- B2NP (Pmc21), +2.4% (001) biaxial strain: PET-OMat-S (machine-learned potential) lattice thermal conductivity at room temperature, averaged over x, y and z 47.06 W/mK, directionally averaged lattice thermal conductivity at room temperature without isotope scattering 48.97 W/mK
- TiW3N4(100) slab (Imm2), 5.7 Å slab: r2SCAN+D3(BJ) N(E) within ~0.2 eV of EF 0.616 states/eV per atom
- 1T-PtSe2 (P-3m1): HSE06+D3 ΔHf -0.5 eV atom⁻¹
- Nb4Rh (Fmmm): r2SCAN Nb 4d partial density of states at the Fermi level per eV per Nb atom 0.98, Rh 4d partial density of states at the Fermi level per eV per Rh atom 0.87
- Ba4Bi3MnO12 (Im-3m): r2SCAN net magnetic moment μ 0.0 Bohr magnetons per atom
- LaY2Pd2AgIn3 (Amm2): r2SCAN ε2^inter(0.5 eV) 39, ε2^inter(0.75 eV) 23, ε2^inter(1 eV) 29, ε2^inter(1.25 eV) 37, ε2^inter(1.5 eV) 28, ε2^inter(2 eV) 20
- AlSeCl7 (P1): r2SCAN+rVV10 compression modulus 13 GPa
- LaTeCl (P4/nmm), holes: r2SCAN+SOC (remark: The undoped crystal's own electrons and holes change the coefficient by 10 μV/K or more up to 10¹⁹ per cm³ at 900 K, and the second set's often at heavier doping and lower temperature too. Those values hang on the gap, and on giving electrons and holes the same relaxation time. r2SCAN usually makes a gap too narrow. HSE06 gives these bands a gap of 0.89 eV) absolute Seebeck coefficient S(T = 300 K) at doping level N = 1e+18 cm⁻³ 480 uV/K, absolute Seebeck coefficient S(T = 300 K) at doping level N = 1e+19 cm⁻³ 288 uV/K, absolute Seebeck coefficient S(T = 300 K) at doping level N = 1e+20 cm⁻³ 129 uV/K, absolute Seebeck coefficient S(T = 300 K) at doping level N = 1e+21 cm⁻³ 31 uV/K
- LuSbO4 (Cmmm): HSE06 calculated energy band gap 3.1 eV
- AlB2 (P6/mmm): r2SCAN Al 3p electron count per atom (filled states) 1.4, band center ε_3p − EF of occupied Al states -8.66 eV, B 2p electron count per atom (filled states) 2.8, band center ε_2p − EF of occupied B states -6.23 eV
- Ag2BeSiSe4 (I-4), Si-on-Be antisite, at the chemical potential limit most favorable to the defect: r2SCAN with HSE06 band edges midgap formation energy 1.83 eV
- ThAu2P2 (P-3m1): r2SCAN ΔE_hull 56 meV/atom, cohesive energy Ec 4.66 eV atom⁻¹, ρ_calc 10.96 g cm⁻³, formation energy with SOC -0.747 eV atom⁻¹
- cubic ZnSe(100) grown on rock-salt KH(100): r2SCAN+rVV10 ideal work of separation (W_sep) 0.79 J m-2, shortest interatomic distance across the interface 1.69 Å, interfacial dipole 2.56 eV
- Pb2Se5(-111) slab (P1): r2SCAN+rVV10 (remark: perhaps lowered by a distortion) surface energy σ 0.3 J m-2
- Mg4Sn5 (I4/mmm): r2SCAN ε2^inter(0.5 eV) 194, ε2^inter(0.75 eV) 99, ε2^inter(1 eV) 68, ε2^inter(1.25 eV) 53, ε2^inter(1.5 eV) 35, ε2^inter(2 eV) 24
- C8H6Se2 (P21/c), at p = 2 GPa: r2SCAN+D3(BJ) hole effective mass mh* harmonically averaged over directions 1.713 m₀
- Pa2Se3 (Pnma): r2SCAN ρ_calc 9.27 g cm⁻³, E_hull (compound itself excluded from the hull) -24 meV/atom, cohesive energy Ec 5.66 eV atom⁻¹, DOS(EF) 0.43 per eV per atom
- Nb8Co (I4/mmm): r2SCAN volume scaling exponent of the magnetic moment 2.01, bulk modulus of elasticity 177 GPa
- HfTiC (P3m1): r2SCAN C_abs/V of a small sphere in water (400–700 nm) 14 μm²/μm³, C_abs/V of a small sphere in water (700–1350 nm) 7.8 μm²/μm³
- SrTiNiAs2 (I-4m2): PBEsol calculated energy band gap 0.0 eV
- CuTaTe3 (Pnma): r2SCAN+rVV10 absolute value of the nuclear quadrupole coupling constant of tantalum 1017 MHz, highest-frequency Ta NQR line 210 MHz
- MoBO4 (I-4), on the lattice of CrBO4: r2SCAN lowest photon energy hν with α ≥ 10 μm⁻¹ 4.161 eV, 589 nm reflectivity 13.25 %, index of refraction at 589 nm 2.144, Im(ñ) at 589 nm 0.000, index of refraction at 193 nm 2.640, Im(ñ) at 193 nm 1.109
- La5SbBi4 (I4/m): MACE-MPA-0 (machine-learned potential) wavenumber of the lowest-lying optical phonon at the Brillouin zone centre (negative if imaginary) 52.33 cm⁻¹
- MgNiSnO4 (Imma): r2SCAN+U largest local spin moment inside an integration sphere 1.70 μB, energy change from the most favourable altermagnetic order to the most favourable competing order -9.5 meV per magnetic atom